crystal & space group & case & method & remark & cleavage energy Ecl [J m⁻²] \\
\hline
ZrSnS4 & P2/m & sheet, 2 layers & LDA & - & 0.28 \\
ordered InSe0.5S0.5 & Cm & two-dimensional structure, thickness 1 layer & PBE+D3(BJ) & - & 0.30 \\
TaNbWSe4S2 & Cm & sheet, 2 layers & PBE+D3(BJ) & - & 0.60 \\
α-SeSn & - & two-dimensional structure, 3-layer-thick film & optB88-vdW & doubtful & 0.45 \\